crystal  space group  method  result
KTaOI4  No. 5  r²SCAN+rVV10 shifted to the HSE06 gap  refractive index at long wavelengths 2.38; electronic permittivity 5.69; refractive index at 589 nm 2.87; birefringence at long wavelengths 0.328; birefringence at 589 nm 0.861; onset of direct absorption at 1 per μm 2.17 eV
YFe2  No. 227  PBEsol+DMFT  largest lasting moment of a d shell in the paramagnet 1.133 μB; largest instantaneous moment of a d shell 2.087 μB; mass enhancement of the quasiparticles 2.508
KLiRhCl6  No. 149  r²SCAN+rVV10  magnetisation 0.051 T; spin polarisation at Fermi level -100 %
HfNb6Mo2  No. 12  r2SCAN meta-GGA  states at Fermi level with spin-orbit coupling 1.07 per eV per atom